Calculated properties

formula, symmetry, system, functional, remark, result
Zn2BeO3, Imm2, Li on Be's site, r2SCAN with HSE06 band edges, further charges may be stable, acceptor ionization energy (0/-) 0.67 eV; transition level ε(0/-) measured down from the CBM 2.90 eV
wurtzite AlN, -, complex of substitutional Li on the Al site and a N vacancy, HSE, -, transition level ε(-/2-) measured from the VBM 5.46 eV; transition level ε(-/2-) measured down from the CBM 0.14 eV
ZnSc2O4, Fd-3m, interstitial O, r2SCAN with HSE06 band edges, further charges may be stable, transition level ε(+/0) measured from the VBM 1.12 eV; donor ionization energy (+/0) 3.76 eV; transition level ε(0/2-) measured from the VBM 3.09 eV; transition level ε(0/2-) measured down from the CBM 1.79 eV
La₃Ga₅SnO₁₄, #150, "substitutional Mg on the Ga site, 3f position, fractional coordinates 0.76, 0, 0.5", r2SCAN with HSE06 band edges, "By its imaginary polar vibration the perfect crystal would distort at 0 K, and these numbers are for the undistorted form", transition level ε(+/0) measured from the VBM 0.81 eV; donor ionization energy (+/0) 4.37 eV; acceptor ionization energy (0/-) 1.11 eV; transition level ε(0/-) measured down from the CBM 4.06 eV
α-quartz GeO₂, #152, complex of substitutional P on the Ge site and substitutional Si on the Ge site, PBE0, P_Ge–Si_Ge(-1) has rearranged away from the named sites; the host may rearrange around P_Ge–Si_Ge(-1), transition level ε(+/-) measured from the VBM 5.70 eV
YNiSb, #216, substitutional Se on the Sb site, HSE, further charges may be stable, transition level ε(+/0) measured from the VBM 0.41 eV; donor ionization energy (+/0) 0.03 eV
Ag₂Ga₂Se₃S, #5, S vacancy, r2SCAN with HSE06 band edges, -, transition level ε(2+/0) measured from the VBM 0.52 eV; transition level ε(2+/0) measured down from the CBM 1.12 eV; acceptor ionization energy (0/-) 1.44 eV; transition level ε(0/-) measured down from the CBM 0.21 eV
beta-AlF₃, -, F interstitial, r2SCAN with HSE06 band edges, -, transition level ε(+/0) measured from the VBM 0.54 eV; donor ionization energy (+/0) 9.71 eV; acceptor ionization energy (0/-) 5.78 eV; transition level ε(0/-) measured down from the CBM 4.47 eV